First-principles data

| crystal | symmetry | case | method | result |
|---|---|---|---|---|
| HfMn2 | P63/mmc | (10-11) surface, HfMn termination above Mn | DFT (r2SCAN) | E_vac − EF 3.99 eV |
| VW2MoCr | P21/m | - | DFT (r2SCAN) | Mo quadrupolar coupling magnitude 0.883 MHz; frequency of the uppermost Mo NQR line 0.254 MHz; Vzz(Cr) 0.48 ×10²¹ V/m²; electric field gradient asymmetry η at the chromium nucleus 0.10; Cr quadrupolar coupling magnitude 1.76 MHz; frequency of the uppermost Cr NQR line 0.881 MHz |